{"compound": "lead zirconium oxide (PbZrO3)", "space_group": "P4mm, #99", "method": "DFT (LDA)", "volume of the conventional unit cell [Å³]": 70.50, "number of formula units Z": 1, "volume per atom [Å³]": 14.10}
{"compound": "MoNiAl4", "space_group": "I4/mmm", "method": "DFT (PBEsol)", "volume of the conventional unit cell (12 atoms) [Å³]": 203.3, "volume per atom [Å³]": 16.95}
{"compound": "CsHgBr2Cl", "space_group": "P4/mmm, #123", "method": "DFT (r2SCAN)", "volume of the conventional unit cell (5 atoms) [Å³]": 167.4}
{"compound": "In2Ga4NP4As", "space_group": "P1, #1", "method": "DFT (LDA)", "volume of the conventional unit cell [Å³]": 240.5, "number of atoms in the cell": 12}
{"compound": "PS2", "space_group": "P-3m1, #164", "method": "r2SCAN+rVV10", "volume of the conventional unit cell [Å³]": 54.27, "number of atoms in the cell": 3, "volume per atom [Å³]": 18.09}
{"compound": "In3AlP2Sb2", "space_group": "R3m, #160", "method": "SevenNet-l3i5+D3(BJ) (machine-learned potential)", "volume of the conventional unit cell (hexagonal axes) [Å³]": 681.8, "number of formula units Z": 3}
{"compound": "Y8AsP3Te4", "space_group": "R-3m", "method": "r2SCAN+rVV10", "volume of the conventional unit cell (hexagonal axes) [Å³]": 1244, "number of atoms in the cell": 48}
{"compound": "Cs2GeBr4", "space_group": "I4/mmm, #139", "method": "DFT (r2SCAN)", "volume of the conventional unit cell [Å³]": 549.2, "number of atoms in the cell": 14}
{"compound": "lanthanum zinc silicide La3Zn4Si2", "space_group": "P-62m, #189", "method": "DFT (r2SCAN)", "volume of the conventional unit cell [Å³]": 198.9, "number of atoms in the cell": 9}
{"compound": "tricopper silicide (Cu3Si)", "space_group": "Pmmn, #59", "method": "DFT (PBEsol)", "volume of the conventional unit cell (8 atoms) [Å³]": 93.35}
{"compound": "LaBiSb4", "space_group": "P21/m", "method": "DFT (r2SCAN)", "volume of the conventional unit cell (Z = 2) [Å³]": 392.5, "volume per atom [Å³]": 32.71}
{"compound": "chromium manganese selenide CrMnSe4", "space_group": "C2/m, #12", "method": "optPBE-vdW", "volume of the conventional unit cell (Z = 2) [Å³]": 255.0}
{"compound": "osmium zinc boride Os3Zn2B2", "space_group": "P63/mmc, #194", "method": "DFT (r2SCAN)", "volume of the conventional unit cell [Å³]": 168.1, "number of atoms in the cell": 14}
{"compound": "osmium gallium germanide OsGa2Ge", "space_group": "P42/mnm, #136", "method": "DFT (r2SCAN)", "volume of the conventional unit cell [Å³]": 286.2, "number of formula units Z": 4}
{"compound": "gamma-indium(II) selenide", "space_group": "R3m, #160", "method": "r2SCAN+D4", "volume of the conventional unit cell (hexagonal axes, 12 atoms) [Å³]": 357.8}
{"compound": "lithium orthoantimonate (Li3SbO4)", "space_group": "I-43m, #217", "method": "DFT (r2SCAN)", "volume of the conventional unit cell [Å³]": 603.5, "number of formula units Z": 8}
{"compound": "barium palladium bromide Ba2PdBr2", "space_group": "P-3m1, #164", "method": "optB86b-vdW", "volume of the conventional unit cell (Z = 1) [Å³]": 180.4}
{"compound": "hafnium zirconium titanium silicide HfZrTi2Si2", "space_group": "Cm, #8", "method": "DFT (r2SCAN)", "volume of the conventional unit cell [Å³]": 207.3, "number of formula units Z": 2}
{"compound": "CuCoO2 delafossite", "method": "DFT (r2SCAN)", "volume of the conventional unit cell (hexagonal axes) [Å³]": 117.8, "number of formula units Z": 3, "volume per atom [Å³]": 9.819}
{"compound": "Sc5Pd6Al intermetallic", "space_group": "Immm, #71", "method": "DFT (r2SCAN)", "volume of the conventional unit cell (Z = 2) [Å³]": 413.8, "volume per atom [Å³]": 17.24}
{"compound": "cryolite-type Na3LuF6", "method": "DFT (PBEsol)", "volume of the conventional unit cell [Å³]": 279.5, "number of atoms in the cell": 20, "volume per atom [Å³]": 13.97}
{"compound": "scandium iridium sulfide ScIrS", "space_group": "F-43m, #216", "method": "DFT (r2SCAN)", "volume of the conventional unit cell (12 atoms) [Å³]": 211.6, "volume per atom [Å³]": 17.63}
{"compound": "AlB3N2Sb2", "space_group": "Cm, #8", "method": "PET-MAD-S 1.6 (machine-learned potential)", "volume of the conventional unit cell [Å³]": 210.8, "number of atoms in the cell": 16, "volume per atom [Å³]": 13.17}
{"compound": "SnPd2Cu intermetallic", "space_group": "Fm-3m, #225", "method": "MS0", "volume of the conventional unit cell [Å³]": 240.5, "number of formula units Z": 4}